First-principles data

rhombohedral LiBeP [R-3m] by PBEsol (remark: without LO-TO splitting) => maximum zone-center phonon frequency (no LO-TO splitting) 539 cm⁻¹
Na2LaBiSe4 [P2/m] by r²SCAN+rVV10 => m_e*[010] 0.18 mₑ, effective electron mass in the a direction 0.45 mₑ, electron effective mass perpendicular to the ab plane 0.93 mₑ
tetragonal Cu2MgSbSe4 [I-42m] by r²SCAN+rVV10 => occupied Se 4p band centre relative to E_F -3.70 eV
orthorhombic CuC2N3 [Cmcm] by r²SCAN+D3(BJ) => atomic volume 12.8 Å³/atom
Sr deposited on AlP (001) by r²SCAN with HSE06 band edges (remark: this method failed a lab check: a barrier's change between two contacts on one III–V crystal; this method failed a lab check: a barrier's change between two nitrides or other such compounds on Si or Ge) => Schottky barrier height for electrons 0.31 eV, Schottky barrier height for holes 1.95 eV
tetragonal Sr3BN3 [P4/mmm], O substituting for N (ON), 1c position, (x, y, z) = (0.5, 0.5, 0) by HSE06 => donor level (+/0) below E_c 0.01 eV
orthorhombic CsTbZnSe3 [Cmcm], Tb vacancy (VTb), Δμ at the growth limit of lowest defect ΔH_f by r²SCAN+rVV10 with HSE06 band edges (remark: further charges may be stable) => formation energy in the +3 charge state with the Fermi level at the valence band maximum 2.05 eV, formation energy in the +2 charge state with the Fermi level at the valence band maximum 1.78 eV, formation energy in the +1 charge state with the Fermi level at the valence band maximum 1.68 eV, formation energy in the 0 charge state with the Fermi level at the valence band maximum 2.46 eV, formation energy in the -1 charge state with the Fermi level at the valence band maximum 3.18 eV, formation energy in the -2 charge state with the Fermi level at the valence band maximum 4.25 eV
LiYbAs [Pnma] by r2SCAN => shear modulus G 37.0 GPa, Young's modulus of elasticity 88.1 GPa, Poisson's ratio 0.19, mass density 7.10 g/cm³, bulk modulus (K) 43.8 GPa, A_U 1.1